Simulation summary

Within HSEsol, Ba2Zn2SiGe (No. 187) is found to have a density of states within about 0.2 eV of the Fermi energy of 0.176 states/eV per atom.
CaV2O5 (No. 59) was studied in r2SCAN+U, where its u_rms(Ca) along a at 298 K equals 0.075 Å, its root-mean-square displacement of calcium atoms along b at 298 K equals 0.093 Å, its Ca c-axis RMS displacement at 298 K equals 0.085 Å, its u_rms(V) along a at 298 K equals 0.063 Å, its root-mean-square displacement of vanadium atoms along b at 298 K equals 0.060 Å and its V c-axis RMS displacement at 298 K equals 0.076 Å.
Within HSE06+D3(BJ), C3H6N8 (No. 2) (at 2 GPa) (remark: doubtful) is found to have an average electron effective mass of 3.66 m₀.
LaYbS3 (No. 63) was studied in DFT-r2SCAN, where its total solar absorptance of an opaque surface equals 79 %, its fraction of daylight transmitted by a 10-nm-thick film equals 80 %, its spectral width of the hyperbolic regime equals 0.00 eV and its interband ε_2 averaged over 800–2500 nm equals 5.0.
Within r2SCAN+U, orthorhombic BiCrO3 is found to have a density of 8.80 g cm⁻³ and a decomposition energy ΔE_d (compound minus competing phases) of 19 meV per atom. Experiment gives BiCrO3 (perovskite, C2/c) a density of 8.715 g/cm³ (from unit-cell volume).
Within DFT-r2SCAN, Sn2Bi2TeS4 (No. 8) is found to have a directionally averaged hole effective mass (harmonic mean) of 0.217 m₀, a highest Gamma-point phonon wavenumber of the calculated cell of 247.6 1/cm and an enthalpy of mixing ΔH_mix from the Cm end members Sn2Bi2Te5 and Sn2Bi2S5 of -3.138 meV per atom.
Within DFT-HSE06, LiHC2O2 (No. 2) is found to have a calculated band-gap energy of 4.52 eV.
PtPd2Al (Fmmm) was studied in HISS, where its calculated band-gap energy equals 0.00 eV.